Simulation summary

| formula | symmetry | theory | remark | result |
|---|---|---|---|---|
| TaHfYO<sub>6</sub> | P4<sub>2</sub>nm | MACE-MPA-0+D3(BJ) (machine-learned potential) | - | conventional cell volume (Z = 2) 235.0 Å³ |
| spinel Co<sub>3</sub>S<sub>4</sub> | - | DFT-PBEsol | - | volume of the conventional unit cell 776.0 Å³; number of formula units Z 8 |
| MnAgSbO<sub>4</sub>F<sub>2</sub> | P2<sub>1</sub>/c | r2SCAN+U+rVV10 | - | volume of the conventional unit cell (36 atoms) 431.6 Å³ |
| ordered RbKZnSi<sub>0.5</sub>Ge<sub>0.5</sub> | Cm | DFT-PBEsol | - | unit-cell volume 507.0 Å³; number of atoms in the cell 16 |
| ordered Na<sub>2</sub>ZnSn<sub>0.5</sub>Ge<sub>0.5</sub>O<sub>4</sub> | P-1 | DFT-PBE | - | unit cell volume 182.1 Å³; number of atoms in the cell 16; volume per atom 11.38 Å³ |
| Sc3B5Sb | Cmcm | DFT (r2SCAN) | - | conventional cell volume 458.6 Å³; number of atoms in the cell 36 |
| AgRu<sub>3</sub>Ti<sub>8</sub> | P4/mmm | HSE12s | - | cell volume 187.2 Å³; number of atoms in the cell 12 |
| monoclinic NbAlO<sub>4</sub> | - | r2SCAN+rVV10 | - | unit cell volume 280.6 Å³; number of formula units Z 4 |
| Be<sub>17</sub>Pd<sub>2</sub> | P-6m2 | DFT (r2SCAN) | - | unit-cell volume 166.1 Å³; number of atoms in the cell 19; volume per atom 8.740 Å³ |
| Zn<sub>2</sub>SeTe | Cm | DFT-PBEsol | - | cell volume 201.0 Å³; number of formula units Z 2 |
| Zr<sub>2</sub>HfO<sub>6</sub> | P-3m1 | DFT-PBEsol | - | volume of the conventional unit cell (Z = 1) 96.45 Å³ |
| Mn<sub>2</sub>NCl | R-3m | DFT-PBE | not the ground state | unit cell volume (hexagonal axes, 12 atoms) 152.3 Å³ |